We ran r²SCAN+rVV10 with HSE06 band edges on a S-on-Se antisite defect (SSe) in PdGeSeS₂ in C2/m (optimal growth conditions for forming the defect) and found that its formation energy with Fermi level in mid gap is 0.08 eV. We ran r²SCAN with HSE06 band edges on an As vacancy (VAs) in ZnSiAsP in Cc (optimal growth conditions for forming the defect) and found that its formation energy with Fermi level at valence band top (charge +1) is 1.90 eV, its formation energy with Fermi level at valence band top (charge 0) is 2.59 eV and its formation energy with Fermi level at valence band top (charge -1) is 3.77 eV.